intermetallic Sc₂Pd₄ZnGa (P4/mmm) by MACE-MPA-0 (machine-learned potential) => unit-cell volume (8 atoms) 130.2 Å³
ScRuSn5 (P4/mmm) by rMS-RPBEl => unit-cell volume 160.1 Å³, number of formula units Z 1
potassium silver sulfide (KAg₃S₂) (R-3m) by vdW-DF-C09 => unit-cell volume (hexagonal axes, Z = 3) 402.1 Å³
S2 Se1 Te1 Zn4 (P-4m2) by DFT-HSE06 => unit-cell volume 182.7 Å³, number of atoms in the cell 8